Simulation summary

| Compound | Space group | Method | Result |
|---|---|---|---|
| Hg5ZnSe5Te | #25 | r²SCAN | cell volume 353.2 Å³; number of formula units Z 1; volume per atom 29.43 Å³ |
| PbSi4C3Ge2 | #160 | optB88-vdW | unit-cell volume (hexagonal axes, 30 atoms) 478.3 Å³ |
| Sc3HfN4 | #65 | r²SCAN | unit cell volume (Z = 2) 182.4 Å³ |
| VNiGe | #11 | PBEsol | unit cell volume (Z = 2) 74.29 Å³ |
| BaCdBiF | #129 | r²SCAN | unit cell volume (Z = 2) 215.7 Å³ |
| Ba2AlNbO6 (barium aluminum niobate) | #225 | r²SCAN+D3(BJ)-ATM | volume of the unit cell (40 atoms) 504.1 Å³; volume per atom 12.60 Å³ |
| LaBiAl2O6 | #155 | r²SCAN | conventional cell volume (hexagonal axes, 30 atoms) 324.7 Å³ |
| Cs4FeWO8 | #11 | r²SCAN+U | unit cell volume (28 atoms) 621.9 Å³ |
| Dy3RuGa3 | #12 | r²SCAN | cell volume 607.3 Å³; number of formula units Z 4 |
| SrEuTi2O6 | #121 | LDA | unit cell volume 226.1 Å³; number of atoms in the cell 20; volume per atom 11.30 Å³ |
| Y3AlO | Pm-3m | SG4 | volume of the unit cell (5 atoms) 102.4 Å³ |
| Hf3P4 | Cmmm | r²SCAN+rVV10 | unit cell volume (Z = 2) 278.9 Å³ |
| CaHfCo5Ni5 | #35 | LDA | conventional cell volume 292.9 Å³; number of atoms in the cell 24; volume per atom 12.21 Å³ |
| Hf4CN3 | P-3m1 | r²SCAN+D3(BJ)-ATM | unit cell volume (Z = 1) 94.30 Å³ |
| zinc-blende InAs | F-43m | SevenNet-l3i5+D3(BJ) (machine-learned potential) | unit cell volume 229.0 Å³; number of formula units Z 4 |
| MgY2 | #139 | MEAM (force field) | unit cell volume (6 atoms) 173.4 Å³ |
| SrCaNb2O6 | #123 | MACE-MPA-0 (machine-learned potential) | unit cell volume (10 atoms) 133.7 Å³ |
| Ti3CdC2 MAX phase | - | r²SCAN | cell volume V 160.1 Å³; number of formula units Z 2 |
| LaMgAg | I4/mmm | PBEsol | cell volume V 302.8 Å³; number of atoms in the cell 12; volume per atom 25.23 Å³ |
| Al8N4P2SbAs | Cm | PBEsol | conventional cell volume (32 atoms) 481.8 Å³ |
| RuCO3 | #167 | HSE06+D3 | unit-cell volume (hexagonal axes) 275.4 Å³; number of formula units Z 6; volume per atom 9.180 Å³ |
| ZnTiCO | #160 | PBE | volume of the conventional unit cell (hexagonal axes) 154.2 Å³; number of formula units Z 3 |
| Y2Sb | #129 | r²SCAN+SOC | unit-cell volume (6 atoms) 169.7 Å³; volume per atom 28.28 Å³ |
| Pd2SeS | #77 | PBEsol | unit-cell volume 291.2 Å³; number of atoms in the cell 16; volume per atom 18.20 Å³ |
| Ni9Pb2Ge | P-3m1 | PBEsol | volume of the conventional unit cell (Z = 1) 149.5 Å³; volume per atom 12.46 Å³ |
| CaScCF | #166 | r²SCAN | unit cell volume (hexagonal axes, 24 atoms) 367.0 Å³; volume per atom 15.29 Å³ |
| W4MoC5 | #166 | r²SCAN | unit cell volume (hexagonal axes, 30 atoms) 311.7 Å³ |
| IrPd2BiSbTe | #62 | PBEsol | unit cell volume 499.4 Å³; number of atoms in the cell 24 |
| Mo2VC | #194 | PBEsol | conventional cell volume (Z = 2) 102.7 Å³; volume per atom 12.84 Å³ |
| HfWSn | I4/mmm | PBEsol | unit cell volume 236.8 Å³; number of atoms in the cell 12; volume per atom 19.73 Å³ |
| Ni11CuSn2Te4 | #99 | r²SCAN | unit cell volume 276.7 Å³; number of atoms in the cell 18 |
| LaPdZn4Ge2 | #123 | r²SCAN | unit cell volume 148.4 Å³; number of formula units Z 1 |